{"formula": "TlAlI4", "sg": "I-42m", "xc": "PBE", "unit cell volume (12 atoms) [Å³]": 580.7}
{"formula": "NiTlNaF₆", "sg": "P-31c", "xc": "r2SCAN+U", "unit cell volume (Z = 2) [Å³]": 247.9}
{"formula": "Fe₂ClI₅", "sg": "Amm2", "xc": "rev-vdW-DF2", "unit cell volume (16 atoms) [Å³]": 497.2}
{"formula": "In₁₅SbO₂₄", "sg": "R3", "xc": "HSE06", "unit cell volume (hexagonal axes, 120 atoms) [Å³]": 1582}
{"formula": "B4NAs3", "sg": "Pmm2", "xc": "PBE", "unit cell volume (Z = 1) [Å³]": 94.21}
{"formula": "RhF₃", "sg": "R-3c", "xc": "PET-OMAD-S (machine-learned potential)", "unit cell volume (hexagonal axes) [Å³]": 281.6, "number of formula units Z": 6}
{"formula": "CSi₂", "sg": "Imm2", "xc": "GFN1-xTB (tight binding)", "unit cell volume (12 atoms) [Å³]": 171.3}
{"formula": "SnCd₂SiAs₄", "sg": "I-4", "xc": "HSE06+D3", "unit cell volume [Å³]": 400.0, "number of formula units Z": 2, "volume per atom [Å³]": 25.00}
{"formula": "Cs2TaO3F", "sg": "I4mm", "xc": "r2SCAN+rVV10", "unit cell volume [Å³]": 251.7, "number of atoms in the cell": 14}
{"formula": "WAlSe2S2", "sg": "Cmmm", "xc": "optB88-vdW", "unit cell volume (Z = 2) [Å³]": 250.6}
{"formula": "GaSiPS", "sg": "P3m1", "xc": "r2SCAN+rVV10", "unit cell volume (4 atoms) [Å³]": 84.96}
{"formula": "SnCoLu", "sg": "Pnma", "xc": "r2SCAN", "unit cell volume (12 atoms) [Å³]": 238.1}
{"formula": "Cu₃Ca₂", "sg": "Cmce", "xc": "r2SCAN", "unit cell volume [Å³]": 395.8, "number of formula units Z": 4, "volume per atom [Å³]": 19.79}
{"formula": "Cu₄CaP₂", "sg": "R-3m", "xc": "r2SCAN", "unit cell volume (hexagonal axes) [Å³]": 309.1, "number of formula units Z": 3}
{"formula": "NbSc₂O₅", "sg": "P2₁/c", "xc": "r2SCAN", "unit cell volume [Å³]": 373.1, "number of formula units Z": 4, "volume per atom [Å³]": 11.66}
{"formula": "ZnRh₃Nb₂", "sg": "P4/mmm", "xc": "r2SCAN", "unit cell volume (6 atoms) [Å³]": 89.40}